DFT results

With HSEsol, we obtain for AlHfLiPt (F-43m) a unit cell volume (16 atoms) of 243.8 Å³.